Calculated properties

According to r2SCAN+U, Ni₇O₂₁Sr₉ in P1, No. 1 has an electron density of states mass of 8.5 m_e, an effective density of conduction states at 300 K of 6.2e+20 per cm³, a distance to the next conduction band of its spin of 0.00 eV, a distance to the conduction bottom of the other spin of 0.00 eV, a hole density of states mass of 15 m_e and an effective density of valence states at 300 K of 1.4e+21 per cm³.

At the r²SCAN level, NdO₆PuRb₂ in Fm-3m, No. 225 shows an electron density of states mass of 18 m_e, an effective density of conduction states at 300 K of 1.9e+21 per cm³, a distance to the next conduction band of its spin of 0.00 eV, a hole mass of 4.4 m_e, a hole density of states mass of 26 m_e and an effective density of valence states at 300 K of 3.4e+21 per cm³.

According to r2SCAN+U, Al₄O₇V in Cmcm, No. 63 has an electron density of states mass of 0.47 m_e, an effective density of conduction states at 300 K of 8.1e+18 per cm³, a distance to the next conduction band of its spin of 1.17 eV, a hole mass of 10 m_e, a hole density of states mass of 15 m_e and an effective density of valence states at 300 K of 1.5e+21 per cm³.

According to r²SCAN, Li3Rh2NpSe6 in C2/m has an electron density of states mass of 2.4 m_e, an effective density of conduction states at 300 K of 9.1e+19 per cm³, a distance to the next conduction band of its spin of 0.01 eV, a hole mass of 3.0 m_e, a hole density of states mass of 5.2 m_e and an effective density of valence states at 300 K of 3e+20 per cm³.